First-principles data

When SC16 GaAs is calculated with Tersoff (force field), the cell volume V is 327.8 Å³ and the number of atoms in the cell is 16.

When monoclinic Pd-Sn compound Pd₃Sn₄ (C2/m, #12) is calculated with MACE-MPA-0 (machine-learned potential), the cell volume V is 296.9 Å³, the number of formula units Z is 2 and the volume per atom is 21.21 Å³.

When cubic ordered CuZnAs₀.₂₅P₀.₇₅ (P4̄3m, #215) is calculated with r2SCAN meta-GGA, the cell volume V (12 atoms) is 183.6 Å³.

When CuTa3O8 (P21/c) is calculated with r2SCANh, the cell volume V is 557.8 Å³ and the number of formula units Z is 4.

When orthorhombic La-Ag-Cu compound La₂AgCu (Amm2, #38) is calculated with r2SCAN+D3(BJ)-ATM+SOC, the cell volume V is 211.6 Å³ and the number of formula units Z is 2.

We ran HISS on orthorhombic In₂Ga₃P₃TeSe₂ (Pmm2, #25) and found that its cell volume V is 273.5 Å³, its number of atoms in the cell is 11 and its volume per atom is 24.86 Å³.

We ran r2SCAN+rVV10 on tetragonal Co-Al compound CoAl₅ (P4/mmm, #123) and found that its cell volume V (6 atoms) is 86.24 Å³.

When C40 TaSi2 (P6422) is calculated with r2SCAN meta-GGA, the cell volume V is 129.9 Å³, the number of atoms in the cell is 9 and the volume per atom is 14.43 Å³.

We ran rev-vdW-DF2 on rhombohedral Sb₂Po₂Se (R3̄m, #166) and found that its cell volume V (hexagonal axes, 15 atoms) is 485.7 Å³.

We ran r2SCAN meta-GGA on hexagonal Ca-Mg-Rh compound Ca₃Mg₁₂Rh₄ (P6₃/mmc, #194) and found that its cell volume V (Z = 2) is 789.3 Å³.

When tetragonal BeP₂ (beryllium phosphide) (P4₂/ncm, #138) is calculated with HSE06 hybrid DFT, the cell volume V (Z = 4) is 194.5 Å³.

When NbCd3 (Pm-3m) is calculated with MACE-MPA-0 (machine-learned potential), the cell volume V is 78.16 Å³, the number of atoms in the cell is 4 and the volume per atom is 19.54 Å³.

We ran MACE-MPA-0 (machine-learned potential) on tetragonal Ru₂CoNiSi₈ (ruthenium cobalt nickel silicide) (P4mm, #99) and found that its cell volume V is 169.6 Å³, its number of atoms in the cell is 12 and its volume per atom is 14.13 Å³.

When AlB2-type ZrB₂ is calculated with r2SCAN meta-GGA, the cell volume V is 30.85 Å³ and the number of formula units Z is 1.

We ran DFT (PBEsol) on tetragonal In₃Ga₂Sb₄As (I4̄m2, #119) and found that its cell volume V is 617.7 Å³ and its number of formula units Z is 2.

We ran r2SCAN meta-GGA on BaGa2O4 (Pnma) and found that its cell volume V (28 atoms) is 350.8 Å³.